- monoclinic Zn2Sb2S5 (C2/c, monoclinic): r2SCAN+rVV10 conventional cell volume (Z = 4) 802.8 Å³
- rhombohedral iron palladium (R-3m, rhombohedral): PBE cell volume V (hexagonal axes, 6 atoms) 83.53 Å³, volume per atom 13.92 Å³
- cubic MoSrS3 (Pm-3m, cubic): AM05 cell volume (Z = 1) 104.3 Å³
- Ga7Ge2 (C2/m): r2SCAN volume of the unit cell (Z = 8) 1450 Å³, volume per atom 20.14 Å³
- K5SiP3 (Pnma): r2SCAN+rVV10 unit cell volume (Z = 4) 1062 Å³
- hexagonal WZrS4 (P-6m2, hexagonal): vdW-DF unit cell volume (Z = 1) 130.7 Å³, volume per atom 21.79 Å³
- Cd2GeS4 (I-4): r2SCAN unit-cell volume 335.3 Å³, number of formula units Z 2
- Sc2RuCu (Fm-3m): HSE06 cell volume (Z = 4) 266.3 Å³
- orthorhombic Tl2Au3K3 (Cmcm, orthorhombic): r2SCAN unit cell volume (Z = 4) 967.4 Å³, volume per atom 30.23 Å³
- monoclinic PdCoB2 (P2_1/c, monoclinic): PET-OMat-S (machine-learned potential) unit cell volume (Z = 4) 146.8 Å³
- monoclinic CaSrO4 (C2, monoclinic): PET-MAD-S 1.6 (machine-learned potential) conventional cell volume 166.5 Å³, number of formula units Z 2, volume per atom 13.88 Å³
- orthorhombic Ce4Pt3GeIn2 (Amm2, orthorhombic): PBEsol unit cell volume (Z = 2) 449.8 Å³